- MnMo₄ (No. 166): PET-OMat-S (machine-learned potential) (remark: not the ground state) conventional cell volume (hexagonal axes) 223.0 Å³, number of formula units Z 3
- VReS₂Te₂ (No. 187): PBE+D3(BJ) conventional cell volume (Z = 1) 112.7 Å³
- La₃Ge₃Br₂ (No. 12): r²SCAN+rVV10 conventional cell volume (Z = 4) 871.7 Å³
- InS (No. 166): PET-OMAD-S+D3(BJ) (machine-learned potential) conventional cell volume (hexagonal axes, Z = 6) 296.1 Å³
- Ag₃Rh₂IrS₆ (No. 12): r2SCAN conventional cell volume 466.1 Å³, number of atoms in the cell 24
- NbMnSi (No. 189): revTPSS conventional cell volume (Z = 3) 123.1 Å³, volume per atom 13.68 Å³
- K₂Cd₄MnO₄(ClO₄)(OH)₈ (No. 2): r2SCAN conventional cell volume 822.4 Å³, number of atoms in the cell 64
- TaGeSi (No. 107): BEEF-vdW conventional cell volume 93.43 Å³, number of formula units Z 2, volume per atom 15.57 Å³
- LaNi (No. 221): r2SCAN conventional cell volume (2 atoms) 44.04 Å³
- Ni₂VSn (No. 12): r2SCAN conventional cell volume (16 atoms) 217.9 Å³
- IrCu₂ (No. 139): LDA conventional cell volume (Z = 2) 72.05 Å³
- NbAuZn (No. 107): r2SCAN conventional cell volume (Z = 2) 97.44 Å³
- Ca2Al2Se3Te2 (P-3m1): r²SCAN+D3(BJ) conventional cell volume 259.4 Å³, number of atoms in the cell 9
- InAl5P6 (P31m): r2SCAN conventional cell volume 255.0 Å³, number of formula units Z 1
- MgRuCuSn (No. 216): r2SCAN conventional cell volume (16 atoms) 249.5 Å³, volume per atom 15.60 Å³
- Hf3Ga5 (Pmmm): HSE06 conventional cell volume (8 atoms) 141.9 Å³
- NdAuSb₂ (No. 129): r²SCAN+rVV10 conventional cell volume (Z = 2) 201.1 Å³
- FrTa(AsO₄)₂ (No. 12): r2SCAN conventional cell volume 442.6 Å³, number of formula units Z 2
- LaVO4 (I41/a): PBEsol conventional cell volume 316.4 Å³, number of atoms in the cell 24
- LaPt₃Al₂ (No. 191): r2SCAN conventional cell volume 108.9 Å³, number of formula units Z 1
- Li₂AgIn (No. 216): revTPSS conventional cell volume (Z = 4) 271.2 Å³, volume per atom 16.95 Å³
- B₄NP₂As (No. 160): AM05 conventional cell volume (hexagonal axes, 24 atoms) 256.2 Å³, volume per atom 10.67 Å³
- Cs2SrCaBr6 (Fm-3m): r²SCAN+rVV10 conventional cell volume 1546 Å³, number of formula units Z 4
- GaSiSe (No. 164): r²SCAN+D4 conventional cell volume 139.1 Å³, number of formula units Z 2, volume per atom 23.19 Å³
- WReSe2Te2 (P-6m2): rev-vdW-DF2 conventional cell volume 139.3 Å³, number of atoms in the cell 6
- ordered Sn₀.₅Si₀.₅O₂ (No. 65): vdW-DF-cx conventional cell volume (12 atoms) 122.8 Å³
- Y₇In₃N₂ (No. 65): r2SCAN conventional cell volume (24 atoms) 557.0 Å³
- PtGe (No. 186): PBEsol conventional cell volume 67.23 Å³, number of atoms in the cell 4, volume per atom 16.81 Å³
- Ca₂LaPt₂PdSn₃ (No. 38): optPBE-vdW conventional cell volume 421.2 Å³, number of formula units Z 2
- Ba-I: PBEsol conventional cell volume 115.9 Å³, number of atoms in the cell 2
- BaZn₂Ni (No. 160): r²SCAN+SOC conventional cell volume (hexagonal axes) 269.8 Å³, number of atoms in the cell 12, volume per atom 22.48 Å³
- Cu(NH₃)Cl (No. 199): r2SCAN conventional cell volume 584.2 Å³, number of atoms in the cell 48, volume per atom 12.17 Å³